Computed values

V2Au (C2/m, monoclinic), -0.5% biaxial strain in the (100) plane; SevenNet-0 (machine-learned potential); cell volume per atom 14.8 Å³ per atom
MnPt3O6 (Cmmm); r2SCAN+U; average partial charge on manganese by Bader partitioning 1.58 e; average partial charge on platinum by Bader partitioning 1.39 e; average partial charge on oxygen by Bader partitioning -0.96 e
CdZn3Se4 (I-42m, tetragonal); at 0 K, r2SCAN+rVV10; largest component of the clamped Pockels tensor 3.12 pm/V; maximum clamped electro-optic figure of merit n³r 51.1 pm/V; maximum clamped n³r/ε (ε along the applied field) 5.35 pm/V
Te(10-10) (P3121) with a LaSF(001) (P4/nmm) overlayer; r2SCAN+rVV10; work of separation W_sep 0.318 J/m^2; closest atomic contact across the interface 3.11 Å; interface dipole 0.231 eV
Si(111) with a NbPt2 overlayer; r2SCAN meta-GGA; interfacial energy γ -0.20 J/m^2
Ir4ZnAl3 (Pmmm, orthorhombic); r2SCAN meta-GGA; stiffness matrix element C11 420 GPa; stiffness matrix element C12 164 GPa; stiffness matrix element C13 164 GPa; stiffness matrix element C22 432 GPa; stiffness matrix element C23 144 GPa; stiffness matrix element C33 430 GPa
I41/amd GdVO4(100) on Fm-3m PbTe(110); r2SCAN+rVV10; work of separation W_sep 0.74 J/m^2; closest atomic contact across the interface 2.39 Å; interface dipole 0.09 eV
Tl4O3 (P21/m); r2SCAN+rVV10; average partial charge on thallium by Bader partitioning 0.85 e; average partial charge on oxygen by Bader partitioning -1.14 e
Li2Mg3Si2 (R3m, rhombohedral); r2SCAN meta-GGA; formation energy per atom -0.24 eV atom⁻¹
YZn3Ga (I4mm, tetragonal); r2SCAN meta-GGA; absorption cross section per unit volume of a small sphere in water from 400 to 700 nm 16 μm²/μm³; absorption cross section per unit volume of a small sphere in water from 700 to 1350 nm 6.6 μm²/μm³
LaAgO (P4/nmm); GGA-PBEsol; lowest zone-center optical phonon frequency (negative if imaginary) 45.22 1/cm
PbSbO2I (P21/m, monoclinic); r2SCAN meta-GGA; cell volume per atom 24.7 Å³ per atom
zinc-blende aluminium phosphide; HSE06 hybrid DFT; calculated Eg (direct) 4.13 eV [lab value: smallest direct gap 3.6 eV (298 K, at zone centre)]
La3Al2Sn4 (C2/m, monoclinic); r2SCAN meta-GGA; minimum aluminum–tin bond distance d_min 2.69 Å; minimum lanthanum–aluminum bond distance d_min 3.22 Å; minimum lanthanum–tin bond distance d_min 3.26 Å
Sr2GeO4 (P21/c), N on O's site, site 4e at 0.28 0.52 0.06; r2SCAN with HSE06 band edges; free-to-bound emission linewidth at room temperature (hole capture in charge state -1) 0.66 eV
HfTaMoFe6 (I41md), double counting: fixed, bands: pbesol, kelvin: 600; PBEsol+DMFT at 600 K with a fixed double counting, paramagnetic; paramagnetic DMFT band gap 0.0 eV; mass enhancement m*/m from DFT+DMFT 2.21; Sommerfeld parameter γ per f.u. in dynamical mean-field theory (DMFT) 92.9 mJ/(mol K²); largest long-time local moment (z component, paramagnetic DMFT) 1.00 μB; largest DMFT instantaneous on-site magnetic moment (z component) 2.05 μB
Rb2Ni3S4 (Fmmm, orthorhombic), at 600 K; r2SCAN meta-GGA; median phonon mean free path for heat conduction 5.0 nm; median group velocity of heat-carrying phonons 2.0 km/s; median lifetime of heat-carrying phonons 2.8 ps
WO3 (P4/nmm), holes; HSE06 + spin-orbit coupling; 600 K Seebeck coefficient when doped to 1e+18 carriers per cubic centimeter 717 μV K⁻¹; 600 K Seebeck coefficient when doped to 1e+19 carriers per cubic centimeter 518 μV K⁻¹; 600 K Seebeck coefficient when doped to 1e+20 carriers per cubic centimeter 320 μV K⁻¹; 600 K Seebeck coefficient when doped to 1e+21 carriers per cubic centimeter 126 μV K⁻¹
Sr2ScMoO6 (C2/m); HSE06 hybrid DFT; calculated energy band gap 1.30 eV
KBa2CeF8 (I-4m2, tetragonal); r2SCAN+U; Ce local moment 0.95 μB
In4HgSeTe2 (P2/m), at 2 GPa; r2SCAN meta-GGA; cell volume per atom 27.1 Å³ per atom
HfTiN (Cmmm, orthorhombic); r2SCAN meta-GGA; formation energy per atom -1.41 eV atom⁻¹
Ia-3 AgSbF6(110) on P-4m2 AlGaAs2(112) [zincblende (110)]; r2SCAN+rVV10; work of separation W_sep 0.58 J/m^2; closest atomic contact across the interface 1.84 Å; interface dipole 0.98 eV
A15 Nb3Pb (Pm-3n, cubic); r2SCAN meta-GGA; Fermi-level spin polarization -16 %
FeSn2 (I4/mcm), -2.4% biaxial strain in the (001) plane; PBEsol+SOC; DOS near EF (about ±0.2 eV) 0.592 states/eV per atom; largest single-site spin moment (m_max) 1.443 μB; maximum absolute site-resolved orbital moment m_orb 0.037 μB [lab value: unstrained FeSn2 (tetragonal, I4/mcm): ordered moment 1.6 μB (for Fe, neutron diffraction)]
TiRhCuIn (F-43m, cubic); r2SCAN meta-GGA; real part of the dielectric function at 633 nm 3.7; absorptive part ε2 of the complex permittivity for 633 nm light 19
MgZrBi2 (P4/mmm); r2SCAN+rVV10; DOS(EF) (with SOC) 0.40 per eV per atom
MgAl2Se4 (P-42m, tetragonal); r2SCAN+rVV10 shifted to the HSE06 gap; direct absorption edge (α = 1 μm⁻¹) 3.32 eV; calculated absorption threshold measured from the band-gap energy 0.19 eV; direct absorption edge (α = 10 μm⁻¹) 4.56 eV; direct optical absorption coefficient α at λ = 589 nm 0.00 per μm; maximum theoretical PV efficiency for a 0.5-micrometer-thick absorber (direct absorption only) 1.9 %
Li7Sn2 (Cmmm, orthorhombic), conduction electrons; HSE06 + spin-orbit coupling; (S²σ/τ)_max at room temperature 0.78 ×10¹⁰ W/(m K² s); (S²σ/τ)_max at T = 600 K 1.7 ×10¹⁰ W/(m K² s); (S²σ/τ)_max at T = 900 K 1.9 ×10¹⁰ W/(m K² s)
Ca2AgBiTe4 (P2/m, monoclinic); GGA-PBEsol; reciprocal of the direction-averaged inverse hole effective mass 0.259 m_e; arithmetic mean of the Voigt and Reuss shear moduli 21.01 GPa; aggregate Young's modulus Y (VRH) 54.88 GPa; Voigt-Reuss-Hill Poisson ratio ν_VRH 0.306; polycrystalline longitudinal sound velocity 3.467 km/s
SrAg(SeO3)2 (C2/c, monoclinic); r2SCAN shifted to the HSE06 gap; index of refraction at 21° to the a-axis for a wavelength of 589 nm 1.77; refractive index at 589 nm at 22° to the c axis 2.08; refractive index at 589 nm for light polarized along b 2.76
Ba3Cu17AgP6 (C2/m, monoclinic); r2SCAN meta-GGA; zz component of the Ag electric-field-gradient tensor in its principal axis system 4.73 ×10²¹ V/m²; silver electric field gradient (EFG) asymmetry parameter 0.15